DFT results

crystal  symmetry  theory  result  experimental value
VMnAl2 intermetallic  F-43m  DFT-r2SCAN  convex hull distance ΔE_hull 59 meV per atom; cohesion energy 4.06 eV per atom; DOS at EF 0.48 per eV per atom; unenhanced Sommerfeld coefficient γ 4.52 mJ/(mol K²); crystallographic density Dx 4.78 g/cm³  -
UCo2 intermetallic  Fd-3m  DFT-r2SCAN  convex hull distance ΔE_hull 10 meV per atom; cohesion energy 5.06 eV per atom; DOS at EF 0.85 per eV per atom; unenhanced Sommerfeld coefficient γ 6.00 mJ/(mol K²); crystallographic density Dx 14.5 g/cm³; formation energy with SOC -0.128 eV per atom  Sommerfeld coefficient = 35.4 mJ/(mol K²) (enhanced by spin fluctuations, fit with T^3 lnT term below 6 K, specific heat), density = 13.83 g/cm³ (C15)